DFT results

r2SCAN run on TiSiO4 (space group F-43m) finished: K/G = 4.39, longitudinal sound velocity = 9.15 km s⁻¹, transverse sound velocity = 3.82 km s⁻¹, Debye-averaged speed of sound = 4.32 km s⁻¹, ΘD = 471 K, minimum lattice thermal conductivity = 1.2 W/mK
r2SCAN run on Mn1 Ni1 Zn1 (space group Imm2, no. 44) (remark: metallic, and in good metals electrons carry most of the heat) finished: K/G = 2.45, longitudinal sound velocity = 5.14 km s⁻¹, transverse sound velocity = 2.64 km s⁻¹, Debye-averaged speed of sound = 2.96 km s⁻¹, ΘD = 378 K, minimum lattice thermal conductivity = 1.1 W/mK
r2SCAN+rVV10 run on C4H11AuBIN2 (space group P-1, no. 2) finished: K/G = 2.08, longitudinal sound velocity = 2.53 km s⁻¹, transverse sound velocity = 1.37 km s⁻¹, Debye-averaged speed of sound = 1.53 km s⁻¹, ΘD = 202 K, minimum lattice thermal conductivity = 0.58 W/mK
r2SCAN+rVV10 run on Ag3 K3 Se8 Ta2 (space group C2/c, no. 15) finished: K/G = 2.57, longitudinal sound velocity = 2.46 km s⁻¹, transverse sound velocity = 1.24 km s⁻¹, Debye-averaged speed of sound = 1.39 km s⁻¹, ΘD = 134 K, minimum lattice thermal conductivity = 0.29 W/mK
r2SCAN run on Ag1 La2 Mg4 Ni1 (space group Amm2, no. 38) (remark: metallic, and in good metals electrons carry most of the heat) finished: K/G = 1.98, longitudinal sound velocity = 4.20 km s⁻¹, transverse sound velocity = 2.31 km s⁻¹, Debye-averaged speed of sound = 2.57 km s⁻¹, ΘD = 266 K, minimum lattice thermal conductivity = 0.59 W/mK
r2SCAN run on F3 K2 Nb1 O2 (space group Pnma, no. 62) finished: K/G = 1.54, longitudinal sound velocity = 4.55 km s⁻¹, transverse sound velocity = 2.68 km s⁻¹, Debye-averaged speed of sound = 2.97 km s⁻¹, ΘD = 351 K, minimum lattice thermal conductivity = 0.87 W/mK
r2SCAN run on Co2 Ni3 (space group R-3m, no. 166) (remark: metallic, and in good metals electrons carry most of the heat) finished: K/G = 2.15, longitudinal sound velocity = 6.25 km s⁻¹, transverse sound velocity = 3.35 km s⁻¹, Debye-averaged speed of sound = 3.74 km s⁻¹, ΘD = 508 K, minimum lattice thermal conductivity = 1.5 W/mK
r2SCAN+rVV10 run on Ba5 Cd2 O2 Sb4 (space group C2/m, no. 12) finished: K/G = 1.80, longitudinal sound velocity = 3.53 km s⁻¹, transverse sound velocity = 2.00 km s⁻¹, Debye-averaged speed of sound = 2.22 km s⁻¹, ΘD = 214 K, minimum lattice thermal conductivity = 0.44 W/mK
r2SCAN run on Ge3 Rh4 Si1 (space group Pm, no. 6) (remark: metallic, and in good metals electrons carry most of the heat) finished: K/G = 2.53, longitudinal sound velocity = 5.40 km s⁻¹, transverse sound velocity = 2.75 km s⁻¹, Debye-averaged speed of sound = 3.08 km s⁻¹, ΘD = 374 K, minimum lattice thermal conductivity = 1.0 W/mK
r2SCAN run on Sc8Ru2Al (space group Imm2) (remark: metallic, and in good metals electrons carry most of the heat) finished: K/G = 3.06, longitudinal sound velocity = 5.28 km s⁻¹, transverse sound velocity = 2.52 km s⁻¹, Debye-averaged speed of sound = 2.83 km s⁻¹, ΘD = 306 K, minimum lattice thermal conductivity = 0.76 W/mK
r2SCAN run on Hf2 Ni1 Si1 (space group P2_1/m, no. 11) (remark: metallic, and in good metals electrons carry most of the heat) finished: K/G = 2.00, longitudinal sound velocity = 4.91 km s⁻¹, transverse sound velocity = 2.69 km s⁻¹, Debye-averaged speed of sound = 3.00 km s⁻¹, ΘD = 348 K, minimum lattice thermal conductivity = 0.87 W/mK
r2SCAN run on O9 Rb1 S2 V1 (space group P2_12_12_1, no. 19) finished: K/G = 1.67, longitudinal sound velocity = 4.06 km s⁻¹, transverse sound velocity = 2.35 km s⁻¹, Debye-averaged speed of sound = 2.60 km s⁻¹, ΘD = 319 K, minimum lattice thermal conductivity = 0.83 W/mK